[r2SCAN meta-GGA] Hf1 La1 Ni10 (Pmmm, No. 47): conventional cell volume = 158.0 Å³, number of atoms in the cell = 12
[r2SCAN meta-GGA] Hg2 Mg3 S4 Se2 Zn1 (Pm, No. 6): volume of the conventional unit cell = 291.6 Å³, number of formula units Z = 1, volume per atom = 24.30 Å³
[SevenNet-l3i5 (machine-learned potential)] Ag1 Co2 Cu1 (P4mm, No. 99): unit-cell volume (4 atoms) = 52.77 Å³
[DFT (PBE)] Nb2 O5 (P2/m, No. 10): unit cell volume (Z = 1) = 99.41 Å³, volume per atom = 14.20 Å³
[SevenNet-l3i5 (machine-learned potential)] Co4Ag3 (I4/mmm): unit cell volume (14 atoms) = 197.0 Å³, volume per atom = 14.07 Å³
[DFT-LDA] Li1 Sc1 (C2/m, No. 12): cell volume V = 156.1 Å³, number of formula units Z = 4
[r2SCAN meta-GGA] As1 K3 Na6 P2 (Immm, No. 71): cell volume V (24 atoms) = 566.6 Å³
[HSE06 hybrid DFT] As4 Cu1 Ga1 Ge1 Si1 (I-4, No. 82): unit cell volume = 347.0 Å³, number of atoms in the cell = 16
[DFT (PBEsol)] Zr2InB (P63/mmc): unit cell volume = 153.7 Å³, number of atoms in the cell = 8
[r2SCAN meta-GGA] orthorhombic perovskite BaCeO3 (Pnma, No. 62): unit cell volume = 343.0 Å³, number of atoms in the cell = 20
[DFT (PBEsol)] S1 Sn1 (Pnma, No. 62): volume of the conventional unit cell = 186.8 Å³, number of atoms in the cell = 8, volume per atom = 23.35 Å³
[r2SCAN meta-GGA] Cu1 Sc2 Zr1 (P4/mmm, No. 123): conventional cell volume = 81.64 Å³, number of atoms in the cell = 4, volume per atom = 20.41 Å³